DFT results

Pd3Pt [Pmm2] by r²SCAN -> calculated fundamental gap including spin–orbit effects 0.00 eV